Simulation summary

[DFT (r2SCAN)] HfSi₃ (Pmma): conventional cell volume (Z = 4) = 295.7 Å³
[DFT (PBE)] V4GaS8 (F-43m): conventional cell volume = 920.6 Å³, number of formula units Z = 4, volume per atom = 17.70 Å³
[DFT (r2SCAN)] NdNi2Si2 (I4/mmm): conventional cell volume (10 atoms) = 156.1 Å³
[DFT (PBEsol)] Cd₃ZnS₂Se₂ (Cm): conventional cell volume = 397.7 Å³, number of atoms in the cell = 16
[DFT-LDA] Ga₃Pr₃Ge₂O₁₀S₃ (P6̄2c): conventional cell volume = 626.2 Å³, number of formula units Z = 2
[DFT (PBEsol)] TiHf₃O₈ (Cmmm): conventional cell volume = 245.0 Å³, number of formula units Z = 2
[rev-vdW-DF2] BiF3 (P63cm): conventional cell volume = 317.0 Å³, number of formula units Z = 6
[DFT (PBEsol)] dititanium carbide (Ti₂C) (I4₁/amd): conventional cell volume = 156.2 Å³, number of formula units Z = 4
[vdW-DF2] NbS2Cl2 (C2/m): conventional cell volume (20 atoms) = 475.8 Å³
[DFT (PBEsol)] SrLuF5 (C2/c): conventional cell volume = 367.5 Å³, number of formula units Z = 4
[DFT (PBEsol)] HfNb₃O₈ (Imm2) (remark: doubtful: the cell isn't fully relaxed): conventional cell volume (48 atoms) = 571.1 Å³
[PET-MAD-S 1.6 (machine-learned potential)] RhLaPoO₆ (P312): conventional cell volume = 130.4 Å³, number of formula units Z = 1
[DFT (PBEsol)] AgC2N3 (Pnma): conventional cell volume (Z = 4) = 364.2 Å³, volume per atom = 15.17 Å³
[rev-vdW-DF2] CuAuHg₂ (P4/mmm): conventional cell volume = 73.76 Å³, number of atoms in the cell = 4
[DFT (r2SCAN)] Cr3Se8 (R-3): conventional cell volume (hexagonal axes, 33 atoms) = 690.4 Å³, volume per atom = 20.92 Å³
[r2SCAN+rVV10] K2Pb2Ge2O7 (P-3): conventional cell volume (Z = 1) = 223.9 Å³